Computed values

r2SCAN gives PuMoB4 in Pbam a total DOS at the Fermi energy calculated with SOC of 0.47 per eV per atom. r²SCAN+rVV10 predicts that Th2PaPuSe4 in P2/m has a total DOS at the Fermi energy calculated with SOC of 0.79 per eV per atom. r2SCAN gives Y3Ir3Si in C2/m a total DOS at the Fermi energy calculated with SOC of 0.47 per eV per atom and a cohesive energy per atom with spin-orbit coupling (SOC) of 6.09 eV/atom. r2SCAN predicts that ZrRhPtAu in #47 has a total DOS at the Fermi energy calculated with SOC of 0.09 per eV per atom. r2SCAN gives Ta₃B₂P in #194 a total DOS at the Fermi energy calculated with SOC of 0.18 per eV per atom and a cohesive energy per atom with spin-orbit coupling (SOC) of 7.24 eV/atom. r2SCAN gives ThAu₄ in #12 a total DOS at the Fermi energy calculated with SOC of 0.40 per eV per atom. r2SCAN gives LaEuAu₂ in #11 a total DOS at the Fermi energy calculated with SOC of 0.92 per eV per atom. r2SCAN gives HfZrNbAu in #99 a total DOS at the Fermi energy calculated with SOC of 0.91 per eV per atom. r²SCAN+rVV10 predicts that Sr₃Au₂Sb₂ in #12 has a total DOS at the Fermi energy calculated with SOC of 0.42 per eV per atom. r2SCAN predicts that Hf₄Ni₃Ir in #6 has a total DOS at the Fermi energy calculated with SOC of 0.64 per eV per atom and a cohesive energy per atom with spin-orbit coupling (SOC) of 6.16 eV/atom. r2SCAN gives ZrTiCSb in #164 a total DOS at the Fermi energy calculated with SOC of 0.66 per eV per atom. r²SCAN+rVV10 predicts that BiSb₂ in #12 has a total DOS at the Fermi energy calculated with SOC of 0.05 per eV per atom. r2SCAN predicts that TaRhCu₄ in #216 has a total DOS at the Fermi energy calculated with SOC of 0.18 per eV per atom and a cohesive energy per atom with spin-orbit coupling (SOC) of 4.88 eV/atom. r2SCAN gives Gd₂RuPt in #123 a total DOS at the Fermi energy calculated with SOC of 0.24 per eV per atom. r2SCAN predicts that CoPt₂ in #63 has a total DOS at the Fermi energy calculated with SOC of 0.92 per eV per atom and a cohesive energy per atom with spin-orbit coupling (SOC) of 5.07 eV/atom. r2SCAN predicts that Ca₂InSn in #123 has a total DOS at the Fermi energy calculated with SOC of 0.45 per eV per atom. r2SCAN predicts that ZrPd₂Pt in #63 has a total DOS at the Fermi energy calculated with SOC of 0.28 per eV per atom. r2SCAN gives MgHfRuRh in #216 a total DOS at the Fermi energy calculated with SOC of 0.56 per eV per atom and a cohesive energy per atom with spin-orbit coupling (SOC) of 5.43 eV/atom. r²SCAN+rVV10 predicts that CaTiSb3 in Pbcm has a total DOS at the Fermi energy calculated with SOC of 0.62 per eV per atom. r2SCAN predicts that ordered IrSn₀.₂₅Si₀.₇₅ in #6 has a total DOS at the Fermi energy calculated with SOC of 0.49 per eV per atom. r2SCAN gives CaAgAuIn in #216 a total DOS at the Fermi energy calculated with SOC of 0.38 per eV per atom. r2SCAN predicts that HfMoAs in #189 has a total DOS at the Fermi energy calculated with SOC of 0.34 per eV per atom. r2SCAN predicts that HfZr₂Ni₄P₄ in #6 has a total DOS at the Fermi energy calculated with SOC of 0.22 per eV per atom and a cohesive energy per atom with spin-orbit coupling (SOC) of 5.50 eV/atom. r²SCAN+rVV10 gives MnScSn₂Te₅ in #36 a total DOS at the Fermi energy calculated with SOC of 0.28 per eV per atom.